{"formula": "La2RuIrB2N2", "sg": "P-4m2", "xc": "r2SCAN", "imaginary part of the interband dielectric function at 0.5 eV": 32, "imaginary part of the interband dielectric function at 0.75 eV": 24, "imaginary part of the interband dielectric function at 1 eV": 18, "imaginary part of the interband dielectric function at 1.25 eV": 13, "imaginary part of the interband dielectric function at 1.5 eV": 13, "imaginary part of the interband dielectric function at 2 eV": 10}
{"formula": "Pb5SnSe4Te2", "sg": "Pm", "xc": "HSE06", "remark": "doubtful: it includes the strain energy of another functional's geometry", "ΔEf [eV per atom]": -0.38}